Simulation summary

With HSE06, we obtain for CeAsOSe<sub>2</sub> (No. 11) a max. abs. magnetic moment per Ce atom (within atomic spheres) of 0.90 Bohr magnetons.
With HSE06, we obtain for Sr4MnFe3O12 (Im-3m) a max. abs. magnetic moment per Fe atom (within atomic spheres) of 3.51 Bohr magnetons and a max. abs. magnetic moment per Mn atom (within atomic spheres) of 2.90 Bohr magnetons.